Simulation summary

With PBEsol, we obtain for UPb₂ [Cmmm, #65] (remark: another spin order may be lower) a net moment per formula unit of 2.71 μB.